Calculated properties

crystal	space group	case	method	result
CuBSe2	C2/m	P on the Se site (3-fold site), 1 in 16	PBEsol+DMFT	largest persistent d-electron local moment in the paramagnet 0.015 μ_B; largest equal-time local magnetic moment of any d shell 0.480 μ_B
Ga2ZnCuRh4	P4/mmm	P4/mmm order with 67% unlike pairs	PBEsol+DMFT	largest persistent d-electron local moment in the paramagnet 0.091 μ_B; largest equal-time local magnetic moment of any d shell 1.152 μ_B; quasi-particle mass in units of the bare band mass 1.141
Ni2PdPt2Mn5	P4/mmm	-	PBEsol+DMFT	largest persistent d-electron local moment in the paramagnet 3.915 μ_B; largest equal-time local magnetic moment of any d shell 4.022 μ_B
VRuZr2N4	P3m1	-	PBEsol+DMFT	largest persistent d-electron local moment in the paramagnet 0.204 μ_B; largest equal-time local magnetic moment of any d shell 1.700 μ_B; quasi-particle mass in units of the bare band mass 1.159
Cr2ScRbO8	C2/m	S on the O site (site 1 of 3), 1 in 24	PBEsol+DMFT	largest persistent d-electron local moment in the paramagnet 0.000 μ_B; largest equal-time local magnetic moment of any d shell 1.730 μ_B
Cu3Sr2O5	Cmmm	-1.6% uniaxial strain along [100]	PBEsol+DMFT	largest persistent d-electron local moment in the paramagnet 0.323 μ_B; largest equal-time local magnetic moment of any d shell 0.903 μ_B; quasi-particle mass in units of the bare band mass 2.950
MoHf5C6	C2/m	-	PBEsol+DMFT	largest persistent d-electron local moment in the paramagnet 0.191 μ_B; largest equal-time local magnetic moment of any d shell 1.744 μ_B; quasi-particle mass in units of the bare band mass 1.060
CrMn2Se6	C2/m	-	PBEsol+DMFT	largest persistent d-electron local moment in the paramagnet 3.009 μ_B; largest equal-time local magnetic moment of any d shell 3.270 μ_B
CoLa2Ba	R-3m	-	PBEsol+DMFT	largest persistent d-electron local moment in the paramagnet 0.032 μ_B; largest equal-time local magnetic moment of any d shell 1.378 μ_B; quasi-particle mass in units of the bare band mass 1.035
VSn4Te10	P-3m1	-3% uniaxial strain along [11-20]	PBEsol+DMFT	largest persistent d-electron local moment in the paramagnet 2.516 μ_B; largest equal-time local magnetic moment of any d shell 2.832 μ_B
HfIrCoIn	F-43m	(110) surface, 6.7 Å film	PBEsol+DMFT	largest persistent d-electron local moment in the paramagnet 0.428 μ_B; largest equal-time local magnetic moment of any d shell 1.492 μ_B; quasi-particle mass in units of the bare band mass 1.359
TaPdF6	Fm-3m	at 2 GPa	PBEsol+DMFT	largest persistent d-electron local moment in the paramagnet 0.968 μ_B; largest equal-time local magnetic moment of any d shell 1.005 μ_B
Cd3Ir4Fe	P4/mmm	-	PBEsol+DMFT	largest persistent d-electron local moment in the paramagnet 2.859 μ_B; largest equal-time local magnetic moment of any d shell 3.027 μ_B
Sc4TiVPd6	C2/m	-	PBEsol+DMFT	largest persistent d-electron local moment in the paramagnet 3.327 μ_B; largest equal-time local magnetic moment of any d shell 3.525 μ_B
La2Co7PtSi2	C2/m	-	PBEsol+DMFT	largest persistent d-electron local moment in the paramagnet 0.514 μ_B; largest equal-time local magnetic moment of any d shell 1.507 μ_B; quasi-particle mass in units of the bare band mass 1.829